DFT results

## Li3AgCl4 (Pm-3m)
PET-OMAD-S (machine-learned potential) results
unit cell volume (8 atoms): 144.2 Å³

## MgRu2Al3 (P4/mmm)
PET-OMAD-S (machine-learned potential) results
unit cell volume (Z = 1): 87.68 Å³
volume per atom: 14.61 Å³